Task: estimate the r2SCAN meta-GGA result for Pd6PtGe (Cmmm).
Answer: field gradient Vzz (Ge) 8.01 ×10²¹ V/m², field gradient's asymmetry (Ge) 0.56, quadrupole coupling size (Ge) 38.0 MHz and highest NQR line (Ge) 6.17 MHz

Q: What does r2SCAN meta-GGA give for La2MgO2Se2 (P-4m2)?
A: The field gradient Vzz (La) is 8.74 ×10²¹ V/m², the field gradient's asymmetry (La) is 0.28, the quadrupole coupling size (La) is 43.5 MHz, the highest NQR line (La) is 9.25 MHz, the field gradient Vzz (Mg) is -0.37 ×10²¹ V/m² and the field gradient's asymmetry (Mg) is 0.00.

Q: What does rev-vdW-DF2 give for SiC (P-6m2) (+0.5% uniaxial strain along [11-20])?
A: The lowest optical phonon at the zone centre (negative if imaginary) is 63.98 cm⁻¹, the mean lattice thermal conductivity at 300 K is 82.48 W/(m K), the lattice thermal conductivity across the c axis at 300 K is 121.4 W/(m K), the lattice thermal conductivity along the c axis at 300 K is 4.623 W/(m K) and the mean lattice thermal conductivity at 300 K with a single isotope of each element is 84.33 W/(m K).
In experiments on SiC (6H, P63mc), the thermal conductivity is 4.9 W/(cm K) (single crystal, in the basal plane, 300 K, n-type, N impurity 1e17 per cm3, longitudinal heat flow). In experiments on unstrained SiC (6H, P63mc), the thermal conductivity is 273 W/(m K) (single crystal, along c, 300 K, semi-insulating). In experiments on unstrained SiC (phase not stated), the thermal conductivity is 5 W/(cm K) (approximate).

Task: estimate the r2SCAN, against HSE06's band edges result for In on Hf's site in Hf3TiO8 (I-42m).
Answer: defect's donor level, below the conduction-band bottom 4.15 eV, defect's acceptor level, above the valence-band top 1.01 eV, defect's deepest level, from the nearer band edge 1.01 eV, peak of the defect's emission 2.66 eV and defect's classical barrier to capture 1.04 eV

Task: estimate the r2SCAN meta-GGA result for ScTiN$_2$ (P4/mmm, no. 123).
Answer: density 4.85 g/cm³, energy above competing phases 37 meV/atom, cohesive energy 6.60 eV/atom and states at Fermi level 0.28 per eV per atom

Q: What does r2SCAN meta-GGA give for PrCuSn (P6$_3$/mmc, no. 194)?
A: The states at Fermi level with spin-orbit coupling is 0.25 per eV per atom.

Task: estimate the r2SCAN meta-GGA result for the (100) face of tetragonal YOF (top layer YOF, then YOF, from the bulk band edges).
Answer: surface ionization energy 5.33 eV

Q: What does HSE06 hybrid DFT give for Mg$_3$Al (Fmmm, no. 69)?
A: The density of states within about 0.4 eV of the Fermi level is 0.353 states/eV per atom and the highest zone-centre vibration of the computed cell is 280.4 cm⁻¹.

Q: What does r2SCAN+rVV10 give for Ru$_{11}$ReO$_{48}$ (P1, no. 1)?
A: The density is 3.97 g/cm³, the energy above competing phases is 111 meV/atom and the cohesive energy is 4.36 eV/atom.

Task: estimate the r2SCAN meta-GGA result for ScAu4Si2 (Cmmm).
Answer: resistivity times mean free path along worst axis 16.5 ×10⁻¹⁶ Ω m²

Q: What does Meep, on r2SCAN give for YPt$_2$Si (Pnma, no. 62)?
A: The wire-grid extinction ratio at 365 nm is 26.5 dB and the wire-grid transmittance at 365 nm is 65 %.

Task: estimate the r2SCAN+rVV10 result for RbCeTe$_4$ (P4/nbm, no. 125).
Answer: electron effective mass 2.90 electron masses

Task: estimate the r2SCAN meta-GGA result for Li2SrSiO4 (P3121).
Answer: largest longitudinal e 0.19 C/m², largest longitudinal d 1.7 pC/N, largest shear d 3.5 pC/N, size of hydrostatic d 0.0 pC/N, largest longitudinal g 24.0 mV m/N and largest thickness coupling k2 0.3 %

Q: What does rVV10 give for oxammite (C$_2$H$_{10}$N$_2$O$_5$)?
A: The hole mass (harmonic mean over directions) is 4.368 m_e.

Q: What does HSE06 hybrid DFT give for the (110) face of ScHfAu$_4$ (P4/mmm, no. 123) (d$_{slab}$ = 5.0 Å)?
A: The density of states within about 0.2 eV of the Fermi level is 0.483 states/eV per atom.

Q: What does HSE06 hybrid DFT give for Cu on Ti's site in amorphous TiO2 (remark: this method missed its lab check; a learned potential made the glass; often inside a band)?
A: The standard deviation over sites of the vertical level above valence band (charge -2 to -3) is 0.09 eV.